Neutral carbon at an interstitial site in HfFe5 intermetallic in F-43m (24-atom host supercell) was studied in PBEsol, where its mean density of states in a window of roughly ±0.4 eV centred on E_F equals 0.995 states/eV per atom, its spin polarization around the Fermi energy equals -24.88 %, its total spin moment m_s of the cell equals 36.66 μB and its highest spin magnetic moment among all atomic sites equals 2.799 μB.
Within r2SCAN, chromium zirconium selenide (Cr4ZrSe8) in P-3m1 is found to have a mean density of states in a window of roughly ±0.4 eV centred on E_F of 0.301 states/eV per atom, a spin polarization around the Fermi energy of 55.26 % and a highest spin magnetic moment among all atomic sites of 2.808 μB.
Within r2SCAN+SOC, a neutral hafnium vacancy defect (site 2 of 2) in titanium hafnium niobium carbide (TiHf2NbC4) in P2/m (32-atom host supercell) is found to have a mean density of states in a window of roughly ±0.4 eV centred on E_F of 0.230 states/eV per atom.
A neutral ruthenium vacancy defect (site 1 of 3) in Sc4Ru3Pd intermetallic in P4/mmm (32-atom host supercell) was studied in r2SCAN+SOC, where its mean density of states in a window of roughly ±0.4 eV centred on E_F equals 0.548 states/eV per atom.
Within PBEsol, a neutral O vacancy (site 4 of 6) in WTi3O8 in Pmm2 (24-atom cell) (remark: doubtful: the average over energy may be far from the value at the Fermi level itself, and can even change the other way) is found to have a mean density of states in a window of roughly ±0.4 eV centred on E_F of 0.322 states/eV per atom.
yttrium platinum arsenide (Y3Pt4As4) in Immm (using the Y3Ni4As4 cell parameters) was studied in optB88-vdW, where its mean density of states in a window of roughly ±0.4 eV centred on E_F equals 0.382 states/eV per atom.
Within LDA, In substituting for Ta (7-fold site) in Ta3B4 in Immm (16.7% In) is found to have a mean density of states in a window of roughly ±0.4 eV centred on E_F of 0.229 states/eV per atom.
Within PBEsol, gallium substituting for indium (site 2 of 4) in In4N3P in P3m1 (1 in every 16 substituted) is found to have a mean density of states in a window of roughly ±0.4 eV centred on E_F of 0.094 states/eV per atom.
Calcium substituting for platinum in Ti3Pt intermetallic in Pm-3n (1 in every 8 substituted) was studied in PBEsol, where its mean density of states in a window of roughly ±0.4 eV centred on E_F equals 1.220 states/eV per atom.
yttrium tin germanide (Y2SnGe) in C2/m (superlattice period 2 + 2) was studied in PBEsol, where its mean density of states in a window of roughly ±0.4 eV centred on E_F equals 0.524 states/eV per atom, its G_VRH equals 47.34 GPa, its E_VRH equals 118.2 GPa, its polycrystalline Poisson's ratio ν (Hill average) equals 0.248, its longitudinal wave speed c_L in a polycrystal equals 4.733 km/s and its transverse acoustic velocity v_T in polycrystalline form equals 2.739 km/s.
Within optB88-vdW, molybdenum tin platinum selenide (MoSnPt3Se10) in P3m1 is found to have a mean density of states in a window of roughly ±0.4 eV centred on E_F of 0.306 states/eV per atom.
titanium copper antimonide (TiCuSb) in I4/mmm was studied in BEEF-vdW, where its mean density of states in a window of roughly ±0.4 eV centred on E_F equals 0.667 states/eV per atom.